DFT results

At the r2SCAN level, BaSm2CuO5 (Pnma) (remark: 4f levels left out) shows an energy above the convex hull of 0.0 meV atom⁻¹, a density ρ of 7.44 g/cm3 and a net non-4f magnetic moment of 0.00 μB per formula unit.
According to r2SCAN, orthorhombic intermetallic La₂RhSn₄ (Amm2, No. 38) has a C44 of 31.0 GPa, a C55 of 35.9 GPa and a C66 of 39.1 GPa.
At the r²SCAN+rVV10, corrected for spin-orbit coupling level, monoclinic Pb₂NbO₂(SeO₃)₂Cl (P2₁, No. 4) shows a heat of formation of -1.56 eV per atom.
According to r2SCAN, tetragonal intermetallic ScMg₂Pd₅ (I4/mmm, No. 139) has a 3d-projected local density of states at the Fermi level per eV per scandium atom of 0.48 and a 4d-projected local density of states at the Fermi level per eV per palladium atom of 0.13.
At the HSE06 level, orthorhombic In₃Ga₃PSb₅ (Pmm2, No. 25) (-2.4% biaxial strain in the (001) plane) shows a mean density of states in a window of roughly ±0.4 eV centred on E_F of 0.290 states/eV per atom.
At the PET-OMat-S (machine-learned potential) level, tetragonal AgCuCdSiSe₄ (I4̄, No. 82) shows a lowest optical phonon frequency at Γ (imaginary shown as negative) of 35.59 cm-1.
According to r²SCAN+D3(BJ)-ATM, orthorhombic intermetallic RhPtZnGa (Pmmm, No. 47) (remark: doubtful) has a Fermi velocity averaged over the Fermi surface of 6.049 10⁵ m/s.
At the r²SCAN+rVV10 with HSE06 band edges level, P42/nmc ZrO2(001) on Pna21 MgSiN2(010) shows a hole barrier from the film into the substrate of -1.28 eV and an electron barrier from the substrate into the film of -1.17 eV.
At the HSE12s level, the (101) surface of Fe2PtPdNi2 (P4/mmm) (5.1 Å film) shows a calculated band gap of 0.00 eV.
According to r2SCAN, tetragonal intermetallic Mg₄NbRh₅ (P4/mmm, No. 123) has an ε′(633 nm) of -1.8 and an ε_2 at 633 nm of 17.
According to r²SCAN+U, monoclinic yttrium iron aluminum oxide Y₂FeAlO₆ (P2₁/c, No. 14) has a density-of-states mass of conduction electrons of 10 mₑ, a CB effective density of states at 300 K of 8.1e+20 per cm³, an energy separation to the next conduction band of the same spin of 0.00 eV, a m_h of 13 mₑ, a m_h* (DOS) of 11 mₑ and an effective density of states in the valence band at 300 K of 9.5e+20 per cm³.
According to HSE06, orthorhombic LaSeCl (Pnma, No. 62) has a calculated band gap of 2.16 eV.
According to SOGGA, Bi substituting for S (site 2 of 3) in NaScP2S6 (Fdd2) (1 in 24) has a net spin magnetic moment per cell of 1 Bohr magnetons and a maximum local spin moment of 0.355 Bohr magnetons.
At the HSE06 level, the neutral Se vacancy (2-fold site) in monoclinic Al₅As₃Se₃ (Pm, No. 6) (33-atom cell, from the pure elements) (remark: doubtful: it includes the strain energy of another functional's geometry) shows an E_f of 2.61 eV.
At the PBEsol level, Hf2TaAl (P4/mmm) shows a heat of formation of -0.16 eV per atom.
At the Stillinger-Weber (force field) level, trigonal Zn₆S₂Se₃Te (P3m1, No. 156) shows a second-order elastic constant C44 of 29.89 GPa, a polycrystalline Poisson's ratio ν (Hill average) of 0.322, a speed of sound (longitudinal, polycrystalline) of 5.170 km/s, a speed of sound (shear waves, polycrystal) of 2.652 km/s and a Debye temperature from elastic constants of 310.9 K.
At the r²SCAN+rVV10 level, rhombohedral sodium scandium tin selenide Na₃Sc₃SnSe₈ (R3̄m, No. 166) shows an energy above the convex hull of 18 meV atom⁻¹, a cohesive energy E_c of 4.29 eV per atom, a density ρ of 4.38 g/cm3 and a formation energy per atom including spin-orbit coupling of -1.547 eV per atom.
According to r2SCAN, Nd2ReC2 (Pnma) has a density ρ of 9.03 g/cm3, an energy relative to competing phases of -55 meV atom⁻¹ and a DOS at the Fermi level of 0.36 per eV per atom.
At the r2SCAN level, tetragonal intermetallic MgZr₂Co₃ (P4/mmm, No. 123) shows a rigidity modulus of 64.6 GPa, a tensile modulus of 161 GPa, a Poisson's coefficient ν of 0.24, a density ρ of 6.68 g/cm3, a hydrostatic bulk modulus of 104 GPa and a universal elastic anisotropy index of 0.06.
At the r2SCAN level, monoclinic platinum zinc boride Pt₈ZnB₂ (C2/m, No. 12) shows an interband imaginary permittivity ε″ at 0.5 eV of 112, an interband imaginary permittivity ε″ at 0.75 eV of 60, an interband imaginary permittivity ε″ at 1 eV of 44, an interband imaginary permittivity ε″ at 1.25 eV of 32, an interband imaginary permittivity ε″ at 1.5 eV of 27 and an interband imaginary permittivity ε″ at 2 eV of 19.
According to r2SCAN, monoclinic intermetallic Ta₂NbW₂Mo₄ (C2/m, No. 12) has a rigidity modulus of 113 GPa, a tensile modulus of 297 GPa, a Poisson's coefficient ν of 0.31, a density ρ of 13.6 g/cm3, a hydrostatic bulk modulus of 257 GPa and a universal elastic anisotropy index of 0.21.
According to HSE06, Rh2Sn3S3 (R-3) has a calculated band gap of 1.00 eV.
At the r2SCAN level, tetragonal intermetallic ScZrRuRh (P4mm, No. 99) shows a magnitude of e²qQ/h at the Zr site of 4.59 MHz, a highest NQR transition frequency for Zr of 1.38 MHz, an electric field gradient V_zz at Ru of 1.43 ×10²¹ V/m², an asymmetry parameter of the electric field gradient at Ru of 0.00, a magnitude of e²qQ/h at the Ru site of 15.9 MHz and a highest NQR transition frequency for Ru of 4.76 MHz.
At the r2SCAN level, orthorhombic intermetallic Sr₆GaAl₂ (Immm, No. 71) shows a density ρ of 3.12 g/cm3.